Simulation summary

r²SCAN gives VW3O8 [Pmmn, orthorhombic] (remark: doubtful: the cells may differ in a second way, such as a distortion that only some of them made, so their differences needn't come from the stated change) an energy relative to the Immm order of 3.308 meV/atom.
r2SCAN+U gives MnSnO3 [C2/c, monoclinic] an electron effective mass of 0.34 m_e.
r²SCAN gives Hf4CoRu3 [Pmmm] a site moments (Co) of 1.49 μB.
r2SCAN shifted to the HSE06 gap+SOC predicts that Ca5PbBr12 [C2/m, monoclinic] has a refractive index at 589 nm (perpendicular to the ab plane) of 1.88, a refractive index at 589 nm (along b) of 1.93 and a refractive index at 589 nm (along a) of 1.93.